Simulation summary

According to BLYP, intermetallic Hf2VPd2 (space group I4/mmm) (remark: doubtful: it includes the strain energy of another functional's geometry) has an energy of mixing ΔE_mix (reference states: V3Pd2 and Hf3Pd2, both in space group I4/mmm) of -69.89 meV/atom.